With r2SCAN+U, we obtain for Au1 F6 Mn1 (C2/c) an energy above the convex hull of 40 meV atom⁻¹, a volumetric mass density of 5.63 g/cm³ and a ΔH_f (incl. SOC) of -1.934 eV per atom.
With r2SCAN+rVV10, we obtain for C₁₄H₉Cu₂N₅S₂ (P2₁) an energy above the convex hull of 214 meV atom⁻¹, a cohesion energy of 5.20 eV per atom and a volumetric mass density of 2.11 g/cm³.
With DFT-r2SCAN, we obtain for Ge1 Se4 Zn2 (I-4) an energy above the convex hull of 16 meV atom⁻¹, a cohesion energy of 3.03 eV per atom and a volumetric mass density of 5.15 g/cm³.
With DFT-r2SCAN, we obtain for Ac1 Br1 O4 Ru1 (C2/m) an energy above the convex hull of 56 meV atom⁻¹, a cohesion energy of 5.11 eV per atom, a volumetric mass density of 5.31 g/cm³ and a ΔH_f (incl. SOC) of -1.890 eV per atom.
With r2SCAN+rVV10, we obtain for I1 Mg1 Te1 Tl1 (P3m1) an energy above the convex hull of 55 meV atom⁻¹, a cohesion energy of 2.85 eV per atom, a volumetric mass density of 5.41 g/cm³ and a ΔH_f (incl. SOC) of -0.777 eV per atom.
With r2SCAN+rVV10, we obtain for Ce1 Rb4 Te8 Y3 (R-3m) an energy above the convex hull of 3 meV atom⁻¹, a cohesion energy of 4.20 eV per atom, a volumetric mass density of 4.89 g/cm³ and a ΔH_f (incl. SOC) of -1.650 eV per atom.
Calculations on Cu1 O8 Pu2 Zn1 (Cmmm) with DFT-r2SCAN yield an energy above the convex hull of 70 meV atom⁻¹, a cohesion energy of 5.01 eV per atom, a volumetric mass density of 8.50 g/cm³ and a ΔH_f (incl. SOC) of -2.204 eV per atom.
With DFT-r2SCAN, we obtain for Cd4 F6 Se1 (R-3m) an energy above the convex hull of 34 meV atom⁻¹, a cohesion energy of 3.24 eV per atom and a volumetric mass density of 6.53 g/cm³.
Calculations on Mn5 O14 Si4 (P-1) with r2SCAN+U yield an energy above the convex hull of 60 meV atom⁻¹ and a volumetric mass density of 3.48 g/cm³.
In the lab, O5 Sr2 U1 (P21/c) shows a density of 6.08 g/cm³ (294.65 K) and a formation enthalpy of -2632.9 kJ/mol (298 K, solution calorimetry). Calculations on O5 Sr2 U1 (P2₁/c) with DFT-r2SCAN yield an energy above the convex hull of 0.0 meV atom⁻¹, a cohesion energy of 6.31 eV per atom, a volumetric mass density of 6.30 g/cm³ and a ΔH_f (incl. SOC) of -3.433 eV per atom.
With r2SCAN+rVV10, we obtain for K4As3 (Cmcm) an energy above the convex hull of 6 meV atom⁻¹, a cohesion energy of 2.41 eV per atom and a volumetric mass density of 2.81 g/cm³.
Calculations on Eu1 O9 Si3 Sn1 (P-6c2) with DFT-r2SCAN yield an energy above the convex hull of 15 meV atom⁻¹, a cohesion energy of 6.06 eV per atom, a volumetric mass density of 4.43 g/cm³ and a ΔH_f (incl. SOC) of -2.842 eV per atom.